According to r2SCANh, RbCuTiTe$_3$ (space group Pnna) has a calculated electronic band gap of 1.39 eV.

At the r2SCAN+rVV10 level, LaBiTe$_3$ (space group R3m) shows a volume per atom of 37.0 Å³ per atom.